{"formula": "Na2HfSeS2", "sg": "C2/m", "xc": "r2SCAN", "distance to the next valence band [eV]": 0.02}
{"formula": "Rb2HgTe", "sg": "Fm-3m", "xc": "r2SCAN+rVV10", "distance to the next valence band [eV]": 0.24}
{"formula": "TiV(PO4)3", "sg": "R3c", "xc": "r2SCAN", "distance to the next valence band [eV]": 0.00}
{"formula": "BaSr4S5", "sg": "Immm", "xc": "r2SCAN+rVV10", "distance to the next valence band [eV]": 0.00}
{"formula": "C10H15AuClOP", "sg": "P-1", "xc": "r2SCAN+rVV10", "distance to the next valence band [eV]": 0.22}
{"formula": "Ba6Y2Ti4O17", "sg": "P63/mmc", "xc": "r2SCAN", "distance to the next valence band [eV]": 0.00}
{"formula": "CaTiSiO5", "sg": "C2/c", "xc": "r2SCAN", "distance to the next valence band [eV]": 0.02}
{"formula": "ScSiTe3", "sg": "P-31m", "xc": "r2SCAN+rVV10", "distance to the next valence band [eV]": 0.00}
{"formula": "Te2Se", "sg": "R3m", "xc": "r2SCAN+rVV10", "distance to the next valence band [eV]": 0.52}
{"formula": "C15H17N3O2S", "sg": "P-1", "xc": "r2SCAN+rVV10", "distance to the next valence band [eV]": 0.14}
{"formula": "Cs2SiH6", "sg": "P-3m1", "xc": "r2SCAN", "distance to the next valence band [eV]": 0.00}
{"formula": "Pb5Ge3O11", "sg": "P-6", "xc": "r2SCAN", "distance to the next valence band [eV]": 0.52}
{"formula": "C10H11N3O3", "sg": "P-1", "xc": "r2SCAN+rVV10", "distance to the next valence band [eV]": 0.01}
{"formula": "Li3CuH4", "sg": "Pmn21", "xc": "r2SCAN", "distance to the next valence band [eV]": 0.32}
{"formula": "Rb2TmYS4", "sg": "P2/m", "xc": "r2SCAN+rVV10", "distance to the next valence band [eV]": 0.00}
{"formula": "Ca(PF6)2", "sg": "P-4m2", "xc": "r2SCAN+rVV10", "distance to the next valence band [eV]": 0.00}